Computed values

| Compound | Symmetry | System | Method | Result |
|---|---|---|---|---|
| LaN | Fddd | on the lattice of LaO | DFT-LDA | electronic density of states near the Fermi level (within about 0.4 eV) 0.369 states/eV per atom |
| Au2Ag8InSn | Cm | - | AM05 | electronic density of states near the Fermi level (within about 0.4 eV) 0.273 states/eV per atom |
| VPt₂ | I4₁/amd | in the MnPt₂ lattice | GGA-PBEsol | electronic density of states near the Fermi level (within about 0.4 eV) 1.047 states/eV per atom |
| CaPd4In2 | P42/mnm | - | r²SCAN+rVV10 | electronic density of states near the Fermi level (within about 0.4 eV) 0.439 states/eV per atom |
| SnMoSe₃Te | P3m1 | I substitutional on Te, substituted fraction x = 1/4 | rVV10 | electronic density of states near the Fermi level (within about 0.4 eV) 0.450 states/eV per atom |
| CaZn₂Al₂ | Cmme | Si substitutional on Al (5-fold site), substituted fraction x = 1/12 | GGA-PBEsol | electronic density of states near the Fermi level (within about 0.4 eV) 0.322 states/eV per atom |
| HfZr4Cu | P4/mmm | - | r²SCAN+SOC | electronic density of states near the Fermi level (within about 0.4 eV) 1.078 states/eV per atom |
| Fe₃GaC₂ | P6₃/mmc | - | r²SCAN | electronic density of states near the Fermi level (within about 0.4 eV) 0.541 states/eV per atom; spin polarisation of the electronic states near the Fermi level -54.94 %; Hill-averaged shear modulus GH 64.12 GPa; E_VRH 174.1 GPa; elastic stiffness c11 284.0 GPa; elastic stiffness c12 195.6 GPa |